Simulation summary

DFT-r2SCAN predicts that hexagonal Yb4OCl6 (#186) has an αe of 1.90, a conduction-band polaron binding energy of 49 meV, an e⁻ polaron eff. mass of 0.50 mₑ and a mean polar LO phonon energy of 25 meV.
DFT-r2SCAN predicts that rhombohedral Ca4PdO6 (#167) has an αe of 3.65, a conduction-band polaron binding energy of 217 meV and a mean polar LO phonon energy of 56 meV.
DFT-r2SCAN predicts that monoclinic Ba2GeSi3O10 (#4) has an αe of 3.29, a conduction-band polaron binding energy of 158 meV, an e⁻ polaron eff. mass of 1.0 mₑ and a mean polar LO phonon energy of 46 meV.
DFT-r2SCAN predicts that triclinic KCa2(HPO4)(H2PO4)3·2H2O (#1) has an αe of 3.39, a conduction-band polaron binding energy of 224 meV, an e⁻ polaron eff. mass of 1.1 mₑ and a mean polar LO phonon energy of 63 meV.
DFT-r2SCAN predicts that CaBi2Ta2O9 (Cmc21) has an αe of 2.92, a conduction-band polaron binding energy of 188 meV, an e⁻ polaron eff. mass of 2.1 mₑ and a mean polar LO phonon energy of 63 meV.
r2SCAN+rVV10 and r2SCAN predicts that tetragonal Zn5In2Te8 (#119) has an αe of 0.355, a conduction-band polaron binding energy of 7.1 meV, an e⁻ polaron eff. mass of 0.17 mₑ, a dimensionless Fröhlich hole–phonon coupling constant of 0.597, a h⁺ polaron binding energy of 12 meV and a mean polar LO phonon energy of 20 meV.
DFT-r2SCAN predicts that Cs2HAsO4·2H2O (P21/c) has an αe of 4.30, a conduction-band polaron binding energy of 151 meV, an e⁻ polaron eff. mass of 1.4 mₑ and a mean polar LO phonon energy of 33 meV.
DFT-r2SCAN predicts that tetragonal Be2SnGeP4 (#82) has an αe of 0.164, a conduction-band polaron binding energy of 7.2 meV, an e⁻ polaron eff. mass of 0.37 mₑ, a dimensionless Fröhlich hole–phonon coupling constant of 0.156, a h⁺ polaron binding energy of 6.9 meV and a polaron effective mass mp* (holes) of 0.32 mₑ.
DFT-r2SCAN gives KMgH3 (Pm-3m) an αe of 1.18, a conduction-band polaron binding energy of 153 meV, an e⁻ polaron eff. mass of 0.46 mₑ, a dimensionless Fröhlich hole–phonon coupling constant of 1.75, a h⁺ polaron binding energy of 227 meV and a polaron effective mass mp* (holes) of 1.1 mₑ.
r2SCAN+rVV10 and r2SCAN gives monoclinic HfSn2F8 (#12) an αe of 6.50, a dimensionless Fröhlich hole–phonon coupling constant of 6.60 and a mean polar LO phonon energy of 46 meV.
r2SCAN+rVV10 and r2SCAN predicts that HfSnS4 (P2/m) has an αe of 1.23, a conduction-band polaron binding energy of 38 meV, an e⁻ polaron eff. mass of 0.52 mₑ, a dimensionless Fröhlich hole–phonon coupling constant of 2.23, a h⁺ polaron binding energy of 75 meV and a mean polar LO phonon energy of 32 meV.
DFT-r2SCAN gives Ba4MgGe2N6 (Fddd) an αe of 1.84, a conduction-band polaron binding energy of 64 meV, an e⁻ polaron eff. mass of 0.48 mₑ and a mean polar LO phonon energy of 34 meV.
DFT-r2SCAN predicts that orthorhombic CaLaAl3O7 (#35) has an αe of 2.67, a conduction-band polaron binding energy of 163 meV, an e⁻ polaron eff. mass of 0.91 mₑ, a dimensionless Fröhlich hole–phonon coupling constant of 7.18 and a mean polar LO phonon energy of 59 meV.
DFT-r2SCAN gives half-Heusler ZrIrAs (#216) an αe of 0.114, a conduction-band polaron binding energy of 3.1 meV, an e⁻ polaron eff. mass of 0.11 mₑ, a dimensionless Fröhlich hole–phonon coupling constant of 0.248, a h⁺ polaron binding energy of 6.7 meV and a polaron effective mass mp* (holes) of 0.52 mₑ.
DFT-r2SCAN gives triclinic LaCuW2O8 (#2) an αe of 4.72, a conduction-band polaron binding energy of 256 meV, a dimensionless Fröhlich hole–phonon coupling constant of 5.55 and a mean polar LO phonon energy of 51 meV.
r2SCAN+rVV10 and r2SCAN gives monoclinic TiSnO3 (#11) an αe of 4.24, a conduction-band polaron binding energy of 261 meV, a dimensionless Fröhlich hole–phonon coupling constant of 2.78, a h⁺ polaron binding energy of 167 meV and a mean polar LO phonon energy of 58 meV.
DFT-r2SCAN predicts that tetragonal Li6WN4 (#137) has an αe of 2.00, a conduction-band polaron binding energy of 170 meV, an e⁻ polaron eff. mass of 2.6 mₑ, a dimensionless Fröhlich hole–phonon coupling constant of 2.07, a h⁺ polaron binding energy of 175 meV and a polaron effective mass mp* (holes) of 2.8 mₑ.
r2SCAN+rVV10 and r2SCAN predicts that orthorhombic Ca4BiNTe (#63) has an αe of 0.866, a conduction-band polaron binding energy of 30 meV, an e⁻ polaron eff. mass of 0.37 mₑ, a dimensionless Fröhlich hole–phonon coupling constant of 0.874, a h⁺ polaron binding energy of 30 meV and a polaron effective mass mp* (holes) of 0.39 mₑ.
DFT-r2SCAN predicts that tetragonal SrPdF4 (#140) has an αe of 5.85 and a mean polar LO phonon energy of 40 meV.
DFT-r2SCAN gives hexagonal ScInS2 (#194) an αe of 1.34, a conduction-band polaron binding energy of 35 meV, an e⁻ polaron eff. mass of 0.53 mₑ, a dimensionless Fröhlich hole–phonon coupling constant of 1.24, a h⁺ polaron binding energy of 32 meV and a polaron effective mass mp* (holes) of 0.40 mₑ.
DFT-r2SCAN gives A-type La2O3 an αe of 3.37, a conduction-band polaron binding energy of 218 meV and a mean polar LO phonon energy of 62 meV.
DFT-r2SCAN gives monoclinic CsNdP4O12 (#4) an αe of 3.73, a conduction-band polaron binding energy of 173 meV, an e⁻ polaron eff. mass of 1.3 mₑ and a mean polar LO phonon energy of 44 meV.
DFT-r2SCAN predicts that orthorhombic Mg2WO5 (#63) has an αe of 5.19, a conduction-band polaron binding energy of 297 meV, a dimensionless Fröhlich hole–phonon coupling constant of 6.04 and a mean polar LO phonon energy of 53 meV.
DFT-r2SCAN predicts that orthorhombic SrO2 (#62) has an αe of 3.46, a conduction-band polaron binding energy of 173 meV, an e⁻ polaron eff. mass of 2.1 mₑ, a dimensionless Fröhlich hole–phonon coupling constant of 4.73, a h⁺ polaron binding energy of 239 meV and a polaron effective mass mp* (holes) of 6.9 mₑ.
r2SCAN+rVV10 and r2SCAN predicts that C5H10ErNO8 (P21) has an αe of 9.72, a dimensionless Fröhlich hole–phonon coupling constant of 12.4 and a mean polar LO phonon energy of 47 meV.
DFT-r2SCAN gives Ca2Nb2O7 (P21) an αe of 4.25, a conduction-band polaron binding energy of 314 meV and a mean polar LO phonon energy of 71 meV.
DFT-r2SCAN predicts that olivine-type LiScSiO4 has an αe of 5.51 and a mean polar LO phonon energy of 81 meV.
r2SCAN+rVV10 and r2SCAN gives trigonal SrSn2Te3 (#164) an αe of 0.810, a conduction-band polaron binding energy of 12 meV, an e⁻ polaron eff. mass of 0.23 mₑ, a dimensionless Fröhlich hole–phonon coupling constant of 0.735, a h⁺ polaron binding energy of 11 meV and a polaron effective mass mp* (holes) of 0.19 mₑ.
DFT-r2SCAN predicts that rhombohedral MgPtO3 (#161) has an αe of 0.669, a conduction-band polaron binding energy of 50 meV, an e⁻ polaron eff. mass of 1.9 mₑ, a dimensionless Fröhlich hole–phonon coupling constant of 0.717 and a h⁺ polaron binding energy of 53 meV.
r2SCAN+rVV10 and r2SCAN predicts that orthorhombic CuC2N3 (#63) has an αe of 0.965, a conduction-band polaron binding energy of 29 meV and an e⁻ polaron eff. mass of 0.44 mₑ.
DFT-r2SCAN gives SrInF5 (C2/c) an αe of 5.12, a conduction-band polaron binding energy of 214 meV, an e⁻ polaron eff. mass of 2.6 mₑ and a mean polar LO phonon energy of 39 meV.
r2SCAN+rVV10 and r2SCAN predicts that orthorhombic CH10AlFN2O6P2 (#63) has an αe of 2.50, a conduction-band polaron binding energy of 191 meV, an e⁻ polaron eff. mass of 0.93 mₑ, a dimensionless Fröhlich hole–phonon coupling constant of 9.23 and a mean polar LO phonon energy of 74 meV.